Crystal & Space group & Case & Method & Result \\
\hline
Ti$_4$SnSb$_2$ & I$\bar{4}$2d, no. 122 & - & DFT (r2SCAN) & energy above hull 44 meV/atom; cohesive energy 4.34 eV/atom; states at Fermi level 0.46 per eV per atom; unenhanced Sommerfeld coefficient 7.56 mJ/(mol K²); density 6.66 g/cm³; formation energy with spin-orbit coupling -0.471 eV/atom \\
NdCoSb$_3$ & Pbcm, no. 57 & - & DFT (r2SCAN) & energy above hull 64 meV/atom; states at Fermi level 0.43 per eV per atom; unenhanced Sommerfeld coefficient 5.05 mJ/(mol K²); density 7.94 g/cm³; net moment without 4f moments 0.00 μB per formula unit \\
1T-titanium ditelluride (TiTe2) & - & uniaxial strain ∥ [11$\bar{2}$0]: +1% & PBEsol+DMFT & electronic heat capacity coefficient γ 3.753 mJ/(mol K²) \\
HfNb$_3$Mn$_4$ & P4/mmm, no. 123 & - & DFT (r2SCAN) & energy above hull 107 meV/atom; cohesive energy 4.81 eV/atom; states at Fermi level 0.50 per eV per atom; unenhanced Sommerfeld coefficient 9.52 mJ/(mol K²); density 9.71 g/cm³; formation energy with spin-orbit coupling 0.009 eV/atom \\